Calculated properties

Mo11P [P-3m1] by r2SCAN meta-GGA -> unit-cell volume 182.8 Å³, number of atoms in the cell 12, volume per atom 15.23 Å³
InScO3 [P63/mmc, No. 194] by DFT-LDA -> cell volume V 123.6 Å³, number of atoms in the cell 10
Ga2AgLi [P2/m, No. 10] by DFT (PBEsol) -> conventional cell volume 188.5 Å³, number of formula units Z 3, volume per atom 15.71 Å³
Ca2MgWO6 [R3] by DFT-LDA -> unit cell volume (hexagonal axes, Z = 3) 337.2 Å³
Ga2Li3 [R-3m, No. 166] by RPBE -> unit-cell volume (hexagonal axes, 15 atoms) 241.3 Å³, volume per atom 16.08 Å³
Cs2Ag2ZrS4 [C222] by HSEsol -> volume of the unit cell 511.6 Å³, number of formula units Z 2
Na2PoO6H4 [C2/c, No. 15] by r2SCAN+rVV10 -> cell volume V 550.7 Å³, number of atoms in the cell 52
Sr2CuCrO3S [P4/nmm] by r2SCAN meta-GGA -> unit cell volume 233.4 Å³, number of formula units Z 2
Au2Pt2Ti3C2 [R-3m, No. 166] by r2SCAN meta-GGA -> unit cell volume (hexagonal axes) 372.1 Å³, number of formula units Z 3
Zn2SnGeO6 [R3] by rigid-ion Morse (force field) -> unit-cell volume (hexagonal axes, 30 atoms) 306.4 Å³, volume per atom 10.21 Å³
RhNaCs2F6 [Fm-3m, No. 225] by MS2 -> unit cell volume 678.7 Å³, number of atoms in the cell 40
Bi2Cr3 [R-3m, No. 166] by HSE06 hybrid DFT -> cell volume (hexagonal axes, Z = 6) 543.0 Å³
HgGaTe2 [I4/mcm] by DFT (PBEsol) -> cell volume 429.8 Å³, number of formula units Z 4
ZnMg4O5 [Immm, No. 71] by DFT-LDA -> cell volume 181.7 Å³, number of formula units Z 2, volume per atom 9.086 Å³
CoMnS2 [R-3m, No. 166] by MACE-MPA-0 (machine-learned potential) -> volume of the unit cell (hexagonal axes) 178.2 Å³, number of formula units Z 3
WK4O4Te [Pm, No. 6] by r2SCAN+rVV10 -> conventional cell volume 246.0 Å³, number of atoms in the cell 10
Ge2ON2 [Cmc21, No. 36] by r2SCAN meta-GGA -> unit cell volume 276.0 Å³, number of formula units Z 4
Sr2Si3Al [P-6m2, No. 187] by DFT (PBEsol) -> unit cell volume (Z = 1) 138.6 Å³
HfAu2 [I4/mmm] by r2SCAN meta-GGA -> unit cell volume (Z = 2) 109.6 Å³
ordered InP0.5Sb0.5 [P-4m2, No. 115] by DFT-LDA -> cell volume V 114.6 Å³, number of atoms in the cell 4, volume per atom 28.65 Å³
Bi4Nb5 [I4/m, No. 87] by r2SCAN meta-GGA -> volume of the conventional unit cell (Z = 2) 412.9 Å³
PtFeMnTi [Pmmm, No. 47] by MACE-MPA-0 (machine-learned potential) (remark: doubtful: it relaxed to a cell whose proportions differ from the given one's by over 8%) -> unit-cell volume (4 atoms) 55.67 Å³
InGa3Sb2As2 [Amm2] by AM05 -> cell volume (16 atoms) 442.5 Å³
Li2BaGeSSe3 [P1, No. 1] by HSE06 hybrid DFT -> volume of the conventional unit cell (Z = 1) 199.4 Å³
IrLi2KH6 [P-3m1, No. 164] by HSE06 hybrid DFT -> unit-cell volume (10 atoms) 133.9 Å³
CuCo4AlSe8 [F-43m] by DFT-LDA -> cell volume (56 atoms) 976.9 Å³
MnNiPdSe6 [P312] by rVV10 (remark: not the ground state) -> cell volume V 183.6 Å³, number of atoms in the cell 9
ordered Si0.125Ge0.875 [Pmm2, No. 25] by RPBE -> unit cell volume 193.9 Å³, number of atoms in the cell 8, volume per atom 24.24 Å³
AgPt2Mo [P4/mmm, No. 123] by DFT (PBEsol) -> unit-cell volume (Z = 1) 61.31 Å³, volume per atom 15.33 Å³
SnPuNa2Cl8 [P2/m, No. 10] by r2SCAN+rVV10 -> conventional cell volume (Z = 1) 329.0 Å³
Mg4RbSb3 [P4/mmm, No. 123] by r2SCAN+rVV10 -> unit cell volume (8 atoms) 245.9 Å³
ordered Ge0.3Si0.7 [R3m, No. 160] by DFT-LDA -> unit cell volume (hexagonal axes) 620.0 Å³, number of atoms in the cell 30, volume per atom 20.67 Å³